Co3AuIn5Sn3 in Cm
functional: DFT (r2SCAN)
mean distance from the Co site to its 8 nearest neighbours: 2.672 Å